DFT results

With r2SCAN, we obtain for τ-boride Hf2Co21B6 a largest atomic moment of 2.13 μB, a magnetisation of 1.10 T, a size of the spin polarisation at Fermi level of 61 % and a lead of parallel spins over the best other order of 20 meV per magnetic atom.
Calculations on Mg3Fe9O16 (space group P1) with r2SCAN+U yield a largest atomic moment of 3.96 μB, a magnetisation of 0.55 T and a lead of parallel spins over the best other order of -177 meV per magnetic atom.